Simulation summary

| compound | case | method | remark | result |
|---|---|---|---|---|
| amorphous La₂O₃ | interstitial N atom, average over sites, Fermi level at the valence band maximum, referenced to the N₂ molecule | HSE | this method failed its lab check; a learned potential made the glass | formation energy in charge state +1 0.60 eV; formation energy in charge state 0 2.71 eV; formation energy in charge state -1 5.07 eV; formation energy in charge state -2 8.21 eV; formation energy in charge state -3 10.63 eV |
| amorphous Al₂O₃ | interstitial Li atom, site-averaged, EF at the VBM, referenced to bcc Li | r²SCAN | the same calculation in HSE06 failed its lab check; a learned potential made the glass | formation energy in charge state +1 -3.77 eV; formation energy in charge state 0 0.59 eV |
| amorphous Al₂SiO₅ | F substituting for O, averaged over sites, EF = E_VBM, relative to F₂ and O₂ molecules | HSE | this method failed its lab check; a learned potential made the glass; HSE06 spreads holes too much in silica | formation energy in charge state +1 -2.32 eV; formation energy in charge state -1 5.90 eV |
| amorphous LaAlO₃ | Si substituting for O, average over sites, Fermi level at the valence band maximum, with elemental Si and the O₂ molecule as reference states | r²SCAN | the same calculation in HSE06 failed its lab check; a learned potential made the glass | formation energy in charge state +2 1.68 eV; formation energy in charge state +1 5.11 eV; formation energy in charge state 0 8.06 eV; formation energy in charge state -1 11.67 eV; formation energy in charge state -2 14.75 eV |
| amorphous Si₂N₂O | N vacancy, average over sites, Fermi level at the valence band maximum, referenced to the N₂ molecule | r²SCAN | the same calculation in HSE06 failed its lab check in oxides; a learned potential made the glass; a lower structure may be missing | formation energy in charge state +1 1.86 eV; formation energy in charge state 0 3.82 eV; formation energy in charge state -1 6.28 eV |